HSEsol run on Co₄YMg (space group F4̄3m) finished: volume of the conventional unit cell = 351.3 Å³, number of atoms in the cell = 24, volume per atom = 14.64 Å³
MACE-MPA-0 (machine-learned potential) run on LuTaO4 (space group P-4m2) finished: volume of the conventional unit cell (6 atoms) = 66.96 Å³
SevenNet-l3i5 (machine-learned potential) run on PdCs₂H₄ (space group I4/mmm) finished: unit-cell volume (14 atoms) = 371.1 Å³, volume per atom = 26.51 Å³
r2SCAN+U run on Sr2CoReO6 (space group R-3) finished: unit cell volume (hexagonal axes) = 370.5 Å³, number of atoms in the cell = 30